Computed values

- PbGa3Te3I2 (space group P3m1): HSE06 calculated lowest direct bandgap 1.27 eV, calculated band gap including spin-orbit coupling 0.94 eV
- Cs4GeTe6 (space group P21/c, no. 14): r²SCAN+rVV10 V_zz at the Ge nucleus -4.80 ×10²¹ V/m², Ge quadrupolar asymmetry parameter η_Q 0.43, magnitude of the Ge quadrupole coupling constant 22.8 MHz, max. NQR freq. (Ge) 3.74 MHz
- TaRhNiO6 (space group P42nm, no. 102): HSE06 electronic part of the relative permittivity (ε_el) 10.6, index of refraction 3.26, birefringence magnitude 0.079, optical reflectivity at photon energies below E_g 0.282, electronic polarizability α_e 17.7 Å³ per formula unit
- GaAu3Mg4 (space group P4/mmm, no. 123): r²SCAN plasma energy 8.26 eV, root-mean-square Fermi velocity 12.9 ×10⁵ m/s, ρ_0 × λ 9.61 ×10⁻¹⁶ Ω m², smallest intraband plasma frequency 7.97 eV, plasma frequency along the direction where it is highest 8.40 eV, ρ_0λ along the best axis 9.28 ×10⁻¹⁶ Ω m²
- C2H4N8O2Zn (space group C2/c, no. 15): HSE06 calculated lowest direct bandgap 5.68 eV, calculated band gap including spin-orbit coupling 5.64 eV
- interface of Hg0.0625Zn0.9375Se0.5Te0.5 with Al0.75Ga0.25As0.6875Sb0.3125, (110) orientation, at the in-plane lattice constant of InP: HSE06+SOC valence-band edge of Hg0.0625Zn0.9375Se0.5Te0.5 above that of Al0.75Ga0.25As0.6875Sb0.3125 -0.448 eV, calculated band gap E_g of Hg0.0625Zn0.9375Se0.5Te0.5 1.755 eV, calculated band gap E_g of Al0.75Ga0.25As0.6875Sb0.3125 1.602 eV
- ordered NbVGe0.5Si0.5 (space group P4mm, no. 99): r²SCAN V_zz at the V nucleus 1.46 ×10²¹ V/m², V quadrupolar asymmetry parameter η_Q 0.37, magnitude of the V quadrupole coupling constant 1.83 MHz, max. NQR freq. (V) 0.387 MHz, V_zz at the Ge nucleus -1.63 ×10²¹ V/m², Ge quadrupolar asymmetry parameter η_Q 0.00
- SiBiTe3, Pb-on-Bi substitution in a sheet, substitution level 1/6: GGA-PBEsol (remark: doubtful) total magnetization of the cell 0.496 Bohr magnetons, highest spin moment of any atom 0.040 Bohr magnetons
- ordered Os4Al0.5Ga0.5 (space group P4/m, no. 83), 1/1 superlattice: LDA (remark: doubtful: it includes the strain energy of another functional's geometry) ΔH_f 0.18 eV per atom
- Ru3Zr2Si4 (space group C2/c, no. 15): r²SCAN elastic tensor component C11 357 GPa, elastic tensor component C12 117 GPa, elastic tensor component C13 132 GPa, elastic tensor component C22 357 GPa, elastic tensor component C23 135 GPa, elastic tensor component C33 388 GPa
- ZnCeTlTe3 (space group Cmcm, no. 63): r²SCAN+rVV10 maximum integrated spin magnetization within an atomic sphere 1.05 Bohr magnetons, energy of the lowest competing magnetic order relative to the lowest altermagnetic order -1.3 meV per magnetic atom
- SnPb2S3 (space group Pmmn, no. 59): GGA-PBEsol lattice constant a 4.126 Å, cell parameter along the b axis 12.39 Å, length of lattice vector c 5.882 Å, theoretical density 6.950 g/cm^3, mean nearest-neighbour distance 2.843 Å, shortest interatomic distance d_min 2.749 Å
- In2Zn3Se6 (space group R3, no. 146), Se-on-Zn antisite: r²SCAN+rVV10 with HSE06 band edges (remark: further charges may be stable) number of unpaired electrons (q = +2) 0.00, number of unpaired electrons (q = +1) 1, number of unpaired electrons (q = 0) 0.00, number of unpaired electrons (q = -2) 0.00
- PbRbIO6 (space group P6322, no. 182): r²SCAN phonon contribution to the Helmholtz free energy (T = 50 K) 63 meV per atom, phonon contribution to the Helmholtz free energy (T = 100 K) 59 meV per atom, phonon contribution to the Helmholtz free energy (T = 200 K) 46 meV per atom, phonon contribution to the Helmholtz free energy (T = 298 K) 25 meV per atom, phonon contribution to the Helmholtz free energy (T = 600 K) -75 meV per atom, phonon contribution to the Helmholtz free energy (T = 1000 K) -264 meV per atom
- ordered Ba0.75Sr0.25O (space group Cmmm, no. 65), hole transport: HSE06+SOC thermopower at 600 K for a doping level of 1e+18 cm⁻³ 705 uV/K, thermopower at 600 K for a doping level of 1e+19 cm⁻³ 508 uV/K, thermopower at 600 K for a doping level of 1e+20 cm⁻³ 315 uV/K, thermopower at 600 K for a doping level of 1e+21 cm⁻³ 154 uV/K
- ScSb2Se3SBr (space group Cm, no. 8): GGA-PBEsol (remark: doubtful) static dielectric constant ε_0 43.9
- Ba6Mn5OS15 (space group C2221): r²SCAN electron effective mass along the a axis 1.9 m_0, electron mass parallel to the b-axis 3.3 m_0, conduction-band effective mass along c 16 m_0
- MgCa2SbO6 (space group P21/c, no. 14): r²SCAN elastic tensor component C46 2.7 GPa
- AuCu3-type uranium trialuminide: optB86b-vdW spin moment of uranium 2.04 Bohr magnetons
- (10-1) Ni3SnP4O16 surface (space group Pm, no. 6), terminated by half a plane of O, with 2 O and O beneath, from the bulk band edges: HSE06 CBM depth below vacuum 6.22 eV
- Cd3Ca2O5 (space group C2/m, no. 12): r²SCAN ⟨q_Bader⟩(Ca) 1.55 e, ⟨q_Bader⟩(Cd) 1.21 e, ⟨q_Bader⟩(O) -1.35 e
- Cu2MnP2O8 (space group P1, no. 1): r²SCAN+U shifted to the HSE06 gap direct absorption edge (α = 1 μm⁻¹) 2.79 eV, calculated absorption edge offset above E_g 0.03 eV, direct absorption edge (α = 10 μm⁻¹) 2.80 eV, direct absorption coefficient at 589 nm 0.00 per μm, maximum theoretical PV efficiency for a 0.5-micrometer-thick absorber (direct absorption only) 6.5 %
- Ru2IrSi3 (space group P4/mmm): LAK DOS within ~0.2 eV of E_F 0.474 states/eV per atom
- PuInCdBr6 (space group P-31c, no. 163): r²SCAN+rVV10 shortest Cd–Br bond length 2.78 Å, shortest Pu–Br bond length 2.88 Å, shortest In–Br bond length 3.22 Å
- (11-20) CuLi3Cl4 surface (space group R3m, no. 160), 9.5 Å thick layer: r²SCAN+D3(BJ) CBM depth below vacuum 2.28 eV
- rutile magnesium fluoride (space group P42/mnm, no. 136), Zn-on-Mg substitution, at the allowed chemical potentials that minimize its formation energy: r²SCAN with HSE06 band edges (remark: further charges may be stable) charge-state +1 formation energy (E_F at the VB maximum) -2.00 eV, charge-state 0 formation energy (E_F at the VB maximum) 0.14 eV, charge-state -1 formation energy (E_F at the VB maximum) 9.44 eV, charge-state -2 formation energy (E_F at the VB maximum) 18.56 eV
- Y2Fe3 (space group Cmce): r²SCAN logarithmic derivative of the magnetic moment with respect to volume 0.92, bulk modulus of elasticity 73.8 GPa
- Ga2Ag4Mg (space group Fddd, no. 70): r²SCAN real permittivity ε′ at 633 nm -20, ε″(633 nm) 27
- Al9YCa2 (space group R-3m, no. 166): r²SCAN (remark: doubtful) DOS within ~0.4 eV of E_F 0.374 states/eV per atom
- Ni5Si2 (space group Cccm, no. 66): r²SCAN calculated electronic band gap 0.00 eV
- Pd4GeAs (space group Pnma, no. 62): r²SCAN cell volume per atom 15.3 Å³/atom
- MnSn4 (space group I4/mmm), (114) surface: r²SCAN+rVV10 electron work function 4.33 eV